MnCuO₃ (#2), start: r²SCAN by spin-polarised G₀W₀@r2SCAN -> lowest empty d level relative to the conduction band minimum (G0W0 on top of r²SCAN) 0.00 eV